Task: estimate the r²SCAN+rVV10 result for Cd3Se4TeZn2 (Imm2).
Answer: vibrational free energy (50 K) 23 meV/atom, vibrational free energy (100 K) 16 meV/atom, vibrational free energy (200 K) -11 meV/atom, vibrational free energy (298 K) -49 meV/atom, vibrational free energy (600 K) -208 meV/atom and vibrational free energy (1000 K) -480 meV/atom

Task: estimate the r²SCAN+rVV10 result for HgCd4Se5 (R3m).
Answer: vibrational free energy (50 K) 20 meV/atom, vibrational free energy (100 K) 11 meV/atom, vibrational free energy (200 K) -19 meV/atom, vibrational free energy (298 K) -61 meV/atom, vibrational free energy (600 K) -232 meV/atom and vibrational free energy (1000 K) -520 meV/atom

Task: estimate the r²SCAN+rVV10 result for Br6Na2Te (R-3).
Answer: vibrational free energy (50 K) 19 meV/atom, vibrational free energy (100 K) 11 meV/atom, vibrational free energy (200 K) -18 meV/atom, vibrational free energy (298 K) -59 meV/atom, vibrational free energy (600 K) -229 meV/atom and vibrational free energy (1000 K) -515 meV/atom

Task: estimate the r²SCAN+rVV10 result for Sr3B2Se6 (C2/c).
Answer: vibrational free energy (50 K) 38 meV/atom, vibrational free energy (100 K) 33 meV/atom, vibrational free energy (200 K) 11 meV/atom, vibrational free energy (298 K) -21 meV/atom, vibrational free energy (600 K) -160 meV/atom and vibrational free energy (1000 K) -401 meV/atom

Task: estimate the DFT-r2SCAN result for BrK3Mo2O7 (P6_3/mmc).
Answer: vibrational free energy (50 K) 54 meV/atom, vibrational free energy (100 K) 49 meV/atom, vibrational free energy (200 K) 30 meV/atom, vibrational free energy (298 K) 1 meV/atom, vibrational free energy (600 K) -124 meV/atom and vibrational free energy (1000 K) -345 meV/atom

Task: estimate the DFT-r2SCAN result for Cr2GaV (Ama2).
Answer: vibrational free energy (50 K) 37 meV/atom, vibrational free energy (100 K) 35 meV/atom, vibrational free energy (200 K) 21 meV/atom, vibrational free energy (298 K) -4 meV/atom, vibrational free energy (600 K) -121 meV/atom and vibrational free energy (1000 K) -335 meV/atom

Q: What does DFT-r2SCAN give for HoPdZn (P-62m)?
A: The vibrational free energy (50 K) is 19 meV/atom, the vibrational free energy (100 K) is 13 meV/atom, the vibrational free energy (200 K) is -15 meV/atom, the vibrational free energy (298 K) is -54 meV/atom, the vibrational free energy (600 K) is -218 meV/atom and the vibrational free energy (1000 K) is -496 meV/atom.

Task: estimate the r²SCAN+U result for BF3Fe3O3 (P6_3/m).
Answer: vibrational free energy (50 K) 71 meV/atom, vibrational free energy (100 K) 70 meV/atom, vibrational free energy (200 K) 60 meV/atom, vibrational free energy (298 K) 44 meV/atom, vibrational free energy (600 K) -44 meV/atom and vibrational free energy (1000 K) -213 meV/atom

Task: estimate the DFT-r2SCAN result for GdKNaNbO5 (P4/nmm).
Answer: vibrational free energy (50 K) 57 meV/atom, vibrational free energy (100 K) 55 meV/atom, vibrational free energy (200 K) 43 meV/atom, vibrational free energy (298 K) 22 meV/atom, vibrational free energy (600 K) -79 meV/atom and vibrational free energy (1000 K) -269 meV/atom

Q: What does DFT-r2SCAN give for CaCu3O4 (Cmmm)?
A: The vibrational free energy (50 K) is 56 meV/atom, the vibrational free energy (100 K) is 54 meV/atom, the vibrational free energy (200 K) is 43 meV/atom, the vibrational free energy (298 K) is 23 meV/atom, the vibrational free energy (600 K) is -75 meV/atom and the vibrational free energy (1000 K) is -261 meV/atom.

Task: estimate the r²SCAN+rVV10 result for Ag6NbS8Ta (P-4m2).
Answer: vibrational free energy (50 K) 33 meV/atom, vibrational free energy (100 K) 27 meV/atom, vibrational free energy (200 K) 5 meV/atom, vibrational free energy (298 K) -28 meV/atom, vibrational free energy (600 K) -171 meV/atom and vibrational free energy (1000 K) -419 meV/atom

Task: estimate the DFT-r2SCAN result for B4Nd (P4/mbm).
Answer: vibrational free energy (50 K) 101 meV/atom, vibrational free energy (100 K) 100 meV/atom, vibrational free energy (200 K) 95 meV/atom, vibrational free energy (298 K) 85 meV/atom, vibrational free energy (600 K) 25 meV/atom and vibrational free energy (1000 K) -105 meV/atom

Q: What does DFT-r2SCAN give for Mo5Ge3C (P63/mcm)?
A: The vibrational free energy (50 K) is 42 meV/atom, the vibrational free energy (100 K) is 40 meV/atom, the vibrational free energy (200 K) is 26 meV/atom, the vibrational free energy (298 K) is 2 meV/atom, the vibrational free energy (600 K) is -112 meV/atom and the vibrational free energy (1000 K) is -321 meV/atom.

Task: estimate the r²SCAN+U result for NaO6Si2Ti (P-1).
Answer: vibrational free energy (50 K) 88 meV/atom, vibrational free energy (100 K) 87 meV/atom, vibrational free energy (200 K) 80 meV/atom, vibrational free energy (298 K) 68 meV/atom, vibrational free energy (600 K) -3 meV/atom and vibrational free energy (1000 K) -148 meV/atom

Q: What does r²SCAN+U give for Ba2Mn2O5 (Pbam)?
A: The vibrational free energy (50 K) is 54 meV/atom, the vibrational free energy (100 K) is 52 meV/atom, the vibrational free energy (200 K) is 41 meV/atom, the vibrational free energy (298 K) is 22 meV/atom, the vibrational free energy (600 K) is -76 meV/atom and the vibrational free energy (1000 K) is -263 meV/atom.

Task: estimate the DFT-r2SCAN result for Cu2Li2O6Te (C2/m).
Answer: vibrational free energy (50 K) 67 meV/atom, vibrational free energy (100 K) 66 meV/atom, vibrational free energy (200 K) 57 meV/atom, vibrational free energy (298 K) 42 meV/atom, vibrational free energy (600 K) -42 meV/atom and vibrational free energy (1000 K) -208 meV/atom